First-principles data

Compound  Symmetry  Functional  Mean interband ε″ (800–2500 nm)
Ti4MoSe4  I4/m  DFT (r2SCAN)  32
SrZnBi₂  Pnma  r2SCAN+rVV10  33
HoPtGe2  Immm  DFT (r2SCAN)  22
La2Pt6InB  R-3m  DFT (r2SCAN)  42
Ti2PdSi2  P4/mbm  DFT (r2SCAN)  37
Ti₆AlSb₂  P6̄2m  DFT (r2SCAN)  42
YNbSi  P4/nmm  DFT (r2SCAN)  18
Cu3Ag4  I4/mmm  DFT (r2SCAN)  4.7
Rh4SiAs3  Pm  DFT (r2SCAN)  20
Rh₇Pt₅  C2/m  DFT (r2SCAN)  62
Hf₄PdZn  Cmmm  DFT (r2SCAN)  39
NiPt2Cu  R-3m  DFT (r2SCAN)  42
MgPt₆Zn  P4/mmm  DFT (r2SCAN)  39
Mg₂Pd₆BP  P1̄  DFT (r2SCAN)  27
Ti2IrPt  P4/mmm  DFT (r2SCAN)  20
BaAsN  C2/m  r2SCAN+rVV10  3.7